First-principles data

Compound & Space group & Functional & Remark & ΔE_f [eV per atom] \\
\hline
CdThTeO₆ & P3̄1c & r²SCAN & - & -2.16 \\
chalcopyrite MgSiAs₂ & I4̄2d & HSE & doubtful: it includes the strain energy of another functional's geometry & -0.41 \\
ZrNb₂C₃ & P3̄m1 & revTPSS & - & -0.78 \\
C₁₃H₁₄BrNO₄ & C2 & r²SCAN+rVV10 & - & -0.18 \\
ScAgAl & P-6m2 & vdW-DF3-opt1 & - & -0.42 \\
CsTl₂YF₆ & R3̄ & r²SCAN & - & -3.10 \\
CsCl-type NdZn & - & r²SCAN & - & -0.34 \\
Cs₂LiCrH₆ & P3̄m1 & r²SCAN & - & -0.35 \\